First-principles data

r²SCAN shifted to the HSE06 gap gives Ba2TmO3Cl (P4/nmm) (remark: 4f levels left out) a photon energy at which the direct absorption coefficient reaches 1 μm⁻¹ of 5.62 eV, a computed optical absorption onset relative to Eg of 0.67 eV, a photon energy at which the direct absorption coefficient reaches 10 μm⁻¹ of 6.34 eV, a direct-transition absorption coefficient α(589 nm) of 0.00 per μm and an ideal solar cell efficiency for a 0.5 μm thick absorber with direct absorption only of 0.0 %.

r²SCAN+rVV10 shifted to the HSE06 gap gives Na3TaSe3S (R3m) a photon energy at which the direct absorption coefficient reaches 1 μm⁻¹ of 3.86 eV, a computed optical absorption onset relative to Eg of 0.16 eV, a photon energy at which the direct absorption coefficient reaches 10 μm⁻¹ of 3.87 eV, a direct-transition absorption coefficient α(589 nm) of 0.00 per μm and an ideal solar cell efficiency for a 0.5 μm thick absorber with direct absorption only of 0.1 %.

r²SCAN shifted to the HSE06 gap predicts that SrY2F8 (P4/mmm) has a photon energy at which the direct absorption coefficient reaches 1 μm⁻¹ of 9.63 eV, a computed optical absorption onset relative to Eg of 0.65 eV, a photon energy at which the direct absorption coefficient reaches 10 μm⁻¹ of 10.25 eV, a direct-transition absorption coefficient α(589 nm) of 0.00 per μm and an ideal solar cell efficiency for a 0.5 μm thick absorber with direct absorption only of 0.0 %.

r²SCAN shifted to the HSE06 gap gives Li2CaNb2O7 (Imm2) a photon energy at which the direct absorption coefficient reaches 1 μm⁻¹ of 4.59 eV, a computed optical absorption onset relative to Eg of 0.82 eV, a photon energy at which the direct absorption coefficient reaches 10 μm⁻¹ of 5.10 eV, a direct-transition absorption coefficient α(589 nm) of 0.00 per μm and an ideal solar cell efficiency for a 0.5 μm thick absorber with direct absorption only of 0.0 %.